Al$_{3}$Ag$_{5}$Sr$_{2}$ (Ibam, orthorhombic) by r²SCAN -> E$_{hull}$ 60 meV per atom, cohesive energy per atom 3.10 eV/atom, total DOS at the Fermi energy 0.38 per eV per atom, unrenormalized Sommerfeld coefficient γ$_{0}$ 8.9 mJ/(mol K²), ρ 6.01 g/cm³
PdPt (P$\bar{6}$m2, hexagonal) by PBEsol+DMFT -> electronic specific-heat coefficient γ 9.290 mJ/(mol K²)